| Crystal | Symmetry | Case | Theory | Remark | Result |
|---|---|---|---|---|---|
| orthorhombic Ta2AuS4 | Imm2, no. 44 | - | r2SCAN | metallic, and in good metals electrons carry most of the heat | ratio of bulk to shear moduli (K/G) 2.56; compressional wave velocity 3.84 km s⁻¹; transverse elastic wave velocity vt 1.95 km s⁻¹; Debye sound velocity vD 2.18 km s⁻¹; Debye temperature 234 K; minimum lattice thermal conductivity 0.56 W/mK |
| monoclinic lithium metastannate | - | conduction electrons | r2SCAN + SOC | - | thermopower at 300 K for a doping level of 1e+18 cm⁻³ -392 uV/K; thermopower at 300 K for a doping level of 1e+19 cm⁻³ -202 uV/K; thermopower at 300 K for a doping level of 1e+20 cm⁻³ -63 uV/K |